Within hybrid DFT (HSE06), ordered Mo0.75W0.25Se3 (P-1) is found to have a density of states within about 0.4 eV of the Fermi energy of 0.290 states/eV per atom.

Within hybrid DFT (HSE06), a neutral B vacancy in LaRh2PtB (P4/mmm) (30-atom cell) is found to have a density of states within about 0.4 eV of the Fermi energy of 0.377 states/eV per atom.

Within DFT (PBEsol), Zr6VCrMn8 (I4/mmm) (remark: doubtful) is found to have a density of states within about 0.4 eV of the Fermi energy of 1.057 states/eV per atom, a spin polarization near EF of -29.02 %, a Hill shear modulus of 55.30 GPa, a Hill-averaged Young's modulus of 148.7 GPa, a stiffness matrix element C11 of 225.8 GPa and a stiffness matrix element C12 of 147.0 GPa.

Within DFT (LDA), PdCu6 (R-3m) is found to have a density of states within about 0.4 eV of the Fermi energy of 0.301 states/eV per atom.

In substituting for Si in LaPdZn2Si (Imm2) (11.1% In) was studied in DFT (r2SCAN), where its density of states within about 0.4 eV of the Fermi energy equals 0.478 states/eV per atom.

Within DFT (PBEsol), TiNbMoRu4Ag (P4/mmm) (1 + 1 superlattice) is found to have a density of states within about 0.4 eV of the Fermi energy of 0.596 states/eV per atom.

Within DFT (PBEsol), Ti2WCu4Al (P21/m) is found to have a density of states within about 0.4 eV of the Fermi energy of 0.668 states/eV per atom, a Hill shear modulus of 52.49 GPa, a Hill-averaged Young's modulus of 141.8 GPa, a Poisson's ratio (Voigt–Reuss–Hill average) of 0.351, a longitudinal wave speed cL in a polycrystal of 5.169 km/s and a transverse sound velocity vt of the polycrystalline aggregate of 2.479 km/s.

Ba2In (Pnma) was studied in DFT (r2SCAN), where its density of states within about 0.4 eV of the Fermi energy equals 1.109 states/eV per atom.